DFT results

## Ag$_{3}$TaSe$_{3}$S (space group R3m, no. 160)
r2SCAN+rVV10 and r2SCAN results
electron Frohlich coupling: 0.231
electron polaron binding: 6.1 meV
electron polaron mass: 0.59 m_e
hole Frohlich coupling: 0.255
hole polaron binding: 6.8 meV
hole polaron mass: 0.72 m_e

## ZnHfN$_{2}$ (space group P3m1, no. 156)
DFT-r2SCAN results
nearest neighbours (Zn–N): 1.93 Å
nearest neighbours (Hf–N): 2.11 Å

## NaSi$_{6}$ (space group Cmcm, no. 63)
DFT-r2SCAN results
volume: 19.0 Å³ per atom

## Co$_{3}$Sb$_{5}$As (space group P2/m, no. 10)
DFT-r2SCAN results
field gradient Vzz (As): -11.6 ×10²¹ V/m²
field gradient's asymmetry (As): 0.23
quadrupole coupling size (As): 87.5 MHz
highest NQR line (As): 44.1 MHz

## Tl$_{2}$MgNp$_{3}$O$_{12}$ (space group C2/m, no. 12)
DFT-r2SCAN results
magnetisation: 0.037 T

## In$_{5}$Al (space group P4/mmm, no. 123)
DFT-r2SCAN results
unscreened plasma energy of free electrons: 9.48 eV
least unscreened plasma energy over polarisations: 8.85 eV
lowest plasmon: 11.45 eV
plasmonic quality −ε1/ε2 at 633 nm: 3.4
sunlight absorbed by an opaque piece: 8 %
daylight through a 10 nm film: 13 %

## W$_{3}$MoSe$_{8}$ (space group P$\bar{6}$m2, no. 187)
r2SCAN+rVV10 results
energy above hull: 1 meV/atom
cohesive energy: 5.05 eV/atom
density: 8.57 g/cm³
formation energy with spin-orbit coupling: -0.630 eV/atom

## C$_{4}$H$_{10}$Cu$_{2}$I$_{2}$N$_{2}$ (space group C2/c, no. 15)
r2SCAN+rVV10 results
energy of formation: -0.18 eV per atom

## C14 FeBe$_{2}$ (space group P6$_{3}$/mmc, no. 194)
DFT-r2SCAN results
field gradient Vzz (Fe): -0.40 ×10²¹ V/m²
field gradient's asymmetry (Fe): 0.00

## Na$_{2}$SbBr$_{5}$ (space group C2, no. 5)
r2SCAN+rVV10 results
energy above hull: 50 meV/atom
cohesive energy: 2.74 eV/atom
density: 3.78 g/cm³
formation energy with spin-orbit coupling: -1.175 eV/atom

## ScNi$_{3}$ (space group R$\bar{3}$m, no. 166)
r2SCAN + SOC results
magnetic anisotropy constant: -0.22 MJ/m³
magnetic anisotropy energy: -0.023 meV per magnetic atom
spin magnetisation: 0.15 T

## Ru3Co (space group Pmm2)
DFT-r2SCAN results
theoretical band gap: 0.00 eV